(100) Rh2CrTe4 surface (C2/m, no. 12), top layer half a plane of Cr, then 2 Te | r²SCAN | moment within spheres of topmost atoms (Cr): 3.91 μB
rhombohedral La2NiMnO6 (R-3), (10-11) surface, ending in half a plane of Ni over O | r²SCAN+U | moment within spheres of topmost atoms (Ni): 1.47 μB | moment within spheres of topmost atoms (Mn): 2.59 μB
(101) alpha-VSr2O4 surface, top layer half a plane of O, then Sr | r²SCAN | moment within spheres of topmost atoms (V): 0.70 μB
FeTiTaO6 (P42nm), (110) surface, ending in 3 O over Fe2Ti2Ta2O6 | r²SCAN+U | moment within spheres of topmost atoms (Fe): 3.89 μB